Ba3Se4I2 (space group C2/c) by r2SCAN+rVV10 => field gradient Vzz (I) -5.36 ×10²¹ V/m², field gradient's asymmetry (I) 0.24, quadrupole coupling size (I) 89.2 MHz, highest NQR line (I) 26.5 MHz
monoclinic TaNiSi3 (space group P2/m, #10) by DFT-PBEsol => density of states within about 0.2 eV of the Fermi level 0.459 states/eV per atom
tetragonal LuCmV2O8 (space group I-4m2, #119) by DFT (r2SCAN) => other spins edge below the valence band top 0.97 eV, other spins edge above the conduction band bottom 0.10 eV
monoclinic Rb3Mn2PaO8 (space group C2, #5) by hybrid DFT (HSE06) => calculated least direct gap 2.38 eV, calculated band gap with spin-orbit coupling 2.26 eV
monoclinic CsFeH3CP2O10 (space group P21/c, #14) by r2SCAN+U+rVV10 => electrons per atom (filled shells, Cs 5p) 6.0, band centre from the valence band top (filled shells, Cs 5p) -5.68 eV, electrons per atom (filled shells, Fe 3d) 5.6, band centre from the valence band top (filled shells, Fe 3d) -5.50 eV, electrons per atom (filled shells, H 1s) 0.4, band centre from the valence band top (filled shells, H 1s) -7.70 eV
orthorhombic LaBS3 (space group Pna21, #33) by hybrid DFT (HSE06) => electronic permittivity 5.61, refractive index 2.37, birefringence 0.109, reflectance below the gap 0.165, electronic polarisability 15.4 Å³ per formula unit
wolframite-type GaTaO4, Ti-for-Ta substitution (Ti(Ta)), optimal growth conditions for forming the defect by r2SCAN with HSE06 band edges (remark: further charges may be stable) => formation energy with Fermi level at valence band top (charge +1) 1.10 eV, formation energy with Fermi level at valence band top (charge 0) 1.80 eV, formation energy with Fermi level at valence band top (charge -1) 2.95 eV, formation energy with Fermi level at valence band top (charge -2) 7.94 eV
SrHoInBr6 (space group P-31c) by r2SCAN+rVV10 => hole mass (in the ab plane) 0.77 m_e, hole mass (along c) 0.76 m_e
hexagonal LaPd2In3 (space group P6/mmm, #191) by DFT (r2SCAN) => electrons per atom (filled shells, In 5s) 1.0, band centre from the Fermi level (filled shells, In 5s) -6.18 eV, electrons per atom (filled shells, In 5p) 2.2, band centre from the Fermi level (filled shells, In 5p) -3.00 eV
tetragonal FrZnF4 (space group I4/mcm, #140) by DFT (r2SCAN) => distance to the next valence band of its spin 0.00 eV
monoclinic Bi2Mo3O12 (space group P21/c, #14), interstitial Bi (Bi(i)) by r2SCAN with HSE06 band edges (remark: further charges may be stable) => zero phonon line (hole capture at charge +2) 2.70 eV, relaxation energy (hole capture at charge +2) 0.84 eV, mean phonon energy (hole capture at charge +2) 77 meV, lower bound on the Huang Rhys factor (hole capture at charge +2) 11.0, classical barrier to nonradiative capture (hole capture at charge +2) 1.03 eV, emission peak if radiative (hole capture at charge +2) 1.86 eV
tetragonal BPO4(100) covered by cubic NbN(100) by r2SCAN+rVV10 (remark: this method failed a lab check: work of separation) => work of separation 0.627 J/m²
tetragonal CdYSn2 (space group P4/mmm, #123) by DFT (r2SCAN) (remark: without LO-TO splitting) => highest zone-center phonon 168 cm⁻¹
BaYCuTe3 (space group Cmcm), Cu on Y's site, in the growth that favours it most by r2SCAN+rVV10 with HSE06 band edges (remark: further charges may be stable) => formation energy with Fermi level in mid gap 0.83 eV
Na2PtTe2 (space group Cmc21) by r2SCAN+rVV10 => nearest neighbours (Pt–Te) 2.64 Å, nearest neighbours (Na–Te) 3.10 Å
tetragonal Ti3Mn2Fe (space group P4/mmm, #123) by DFT (r2SCAN) (remark: doubtful) => bulk modulus 67 GPa